Computed values

According to rev-vdW-DF2, Ca2SnI6 (R-3m) has a volume of the unit cell (hexagonal axes) of 1089 Å³, a number of formula units Z of 3 and a volume per atom of 40.33 Å³. According to DFT-r2SCAN, B1 rubidium chloride has a volume of the unit cell of 289.3 Å³ and a number of atoms in the cell of 8. According to DFT (LDA), Ti4Ni3 (P6/mmm) has a volume of the unit cell of 90.08 Å³ and a number of formula units Z of 1. According to DFT-r2SCAN, CeMn2Si2 (I4/mmm) has a volume of the unit cell (Z = 2) of 178.1 Å³.